DFT results

Calculations on Cu<sub>2</sub>O(SeO<sub>4</sub>) in C2/m with r2SCAN+U yield a cell volume of 405.4 Å³, a number of atoms in the cell of 32 and a volume per atom of 12.67 Å³.
With SevenNet-l3i5 (machine-learned potential), we obtain for Mo<sub>3</sub>Nb<sub>7</sub> in C2/m a cell volume of 351.4 Å³, a number of formula units Z of 2 and a volume per atom of 17.57 Å³.
Calculations on CoNi<sub>2</sub>Si<sub>6</sub> in I4/mmm with PET-OMAD-S (machine-learned potential) yield a cell volume (18 atoms) of 229.8 Å³ and a volume per atom of 12.77 Å³.
With r2SCAN, we obtain for TiMnGe in P-62m a cell volume (Z = 3) of 137.2 Å³.
Calculations on RbEuCl<sub>3</sub> in Pnma with r2SCAN yield a cell volume of 660.4 Å³ and a number of formula units Z of 4.
Calculations on NbWAu<sub>8</sub> in P4/m with PBEsol yield a cell volume of 167.6 Å³, a number of formula units Z of 1 and a volume per atom of 16.76 Å³.
Calculations on Ba3IrO6 in C2/m with r2SCAN yield a cell volume of 336.4 Å³ and a number of atoms in the cell of 20.
With PET-MAD-S 1.6 (machine-learned potential), we obtain for Sc<sub>4</sub>InAl<sub>2</sub>N<sub>7</sub> in R3m a cell volume (hexagonal axes) of 445.4 Å³, a number of atoms in the cell of 42 and a volume per atom of 10.60 Å³.